Simulation summary

formula; symmetry; functional; net moment [μB/formula unit]
Ge2Te3; P-31m; r²SCAN; 0.00